Simulation summary

Formula	Symmetry	Method	Result
La2ScO2	I4/mmm	HSE06	unit cell volume (10 atoms) 278.7 Å³
Mg2As2O7·2H2O	P21/c	r2SCAN	unit cell volume 697.7 Å³; number of atoms in the cell 68; volume per atom 10.26 Å³
Ru4Ni	Immm	r2SCAN	unit cell volume 130.1 Å³; number of formula units Z 2; volume per atom 13.01 Å³
3R-MoSSe	R3m	rev-vdW-DF2	unit cell volume (hexagonal axes, Z = 3) 174.3 Å³